Calculated properties

VPt4S3Se7 (Cm); r2SCAN+D3(BJ); unit cell volume: 601.4 Å³; number of formula units Z: 2
PbZn2CdSe2Te2 (Cm); HISS; unit cell volume (16 atoms): 469.0 Å³
galena (lead sulphide); GGA-PBE; unit cell volume: 216.7 Å³; number of atoms in the cell: 8; volume per atom: 27.08 Å³
TaGe (F-43m); HSE; unit cell volume: 196.6 Å³; number of formula units Z: 4
BaAu2 (P6/mmm); optB88-vdW; unit cell volume (3 atoms): 85.25 Å³; volume per atom: 28.42 Å³
Y5GaSe5 (C2/m); r²SCAN; unit cell volume (Z = 2): 585.9 Å³; volume per atom: 26.63 Å³
NbTiZnIn (P4mm); DFT-LDA; unit cell volume: 65.27 Å³; number of atoms in the cell: 4
SnMo3SSe7 (Pm); GFN1-xTB (tight binding) (remark: doubtful: it relaxed to a cell whose proportions differ from the given one's by over 8%); unit cell volume: 239.4 Å³; number of atoms in the cell: 12
W12HgC11 (P-6m2); r²SCAN; unit cell volume (Z = 1): 265.0 Å³; volume per atom: 11.04 Å³
MgSnO3 (magnesium metastannate) (Pnma); r²SCAN; unit cell volume (Z = 4): 219.4 Å³; volume per atom: 10.97 Å³
BiMoO4 (Cmc2_1); r2SCAN+rVV10; unit cell volume (Z = 4): 310.8 Å³
Mg4SnS3Te2 (R3m); rev-vdW-DF2; unit cell volume (hexagonal axes): 667.7 Å³; number of formula units Z: 3
Rb2Te (rubidium telluride) (P6_3/mmc); PET-OMat-S (machine-learned potential); unit cell volume: 265.6 Å³; number of formula units Z: 2
K2Mo6N9 (P-62m); r²SCAN; unit cell volume: 205.7 Å³; number of atoms in the cell: 17
Cs4LaH2S2 (P-3m1); r²SCAN; unit cell volume (9 atoms): 344.0 Å³; volume per atom: 38.22 Å³
Te (P3121); r2SCAN+D3(BJ); unit cell volume (3 atoms): 102.4 Å³
HfTaAl (P63/mmc); r²SCAN; unit cell volume: 109.1 Å³; number of formula units Z: 2
YWB4 (P6/mmm); GGA-PBEsol; unit cell volume: 59.22 Å³; number of formula units Z: 1; volume per atom: 9.870 Å³
KCoAsO4 (R-3); r2SCAN+U; unit cell volume (hexagonal axes): 632.5 Å³; number of formula units Z: 6
CdMg4S3Se2 (R3m); r2SCAN+rVV10; unit cell volume (hexagonal axes): 730.9 Å³; number of formula units Z: 3
Ni2In3 (P-3m1); r²SCAN; unit cell volume: 87.95 Å³; number of atoms in the cell: 5
SrPtH4 (Immm); PET-OMat-S+D3(BJ) (machine-learned potential); unit cell volume: 141.9 Å³; number of atoms in the cell: 12; volume per atom: 11.83 Å³
SrB2PtO6 (R-3); PET-MAD-S 1.6 (machine-learned potential); unit cell volume (hexagonal axes, Z = 3): 347.0 Å³
Au3Ge (I4/mmm); r²SCAN; unit cell volume: 141.9 Å³; number of atoms in the cell: 8